First-principles data

α-Al₂O₃ (space group R3̄c), C–Ti complex (CAl–TiAl); DFT-HSE06; metastable (2+/+) charge transition level above the VBM: 4.38 eV; metastable (2+/+) charge transition level below the CBM: 3.72 eV
monoclinic HfO₂, La–H complex (La_Hf–Hᵢ); DFT-r2SCAN; metastable (0/-) charge transition level above the VBM: 4.72 eV; metastable (-/2-) charge transition level above the VBM: 1.98 eV
ordered Hf₀.₅Zr₀.₅O₂ (space group Pc), La–Si complex (LaHf–SiHf), alloy in an ordered configuration; DFT-r2SCAN (remark: La_Hf–Si_Hf(-1) can rearrange into a lower defect); metastable (-/2-) charge transition level above the VBM: 4.57 eV
4H-SiC (space group P63mc), interstitial N next to interstitial N; DFT-r2SCAN (remark: the host may rearrange around N_i–N_i(+2)); metastable (2+/+) charge transition level above the VBM: 1.55 eV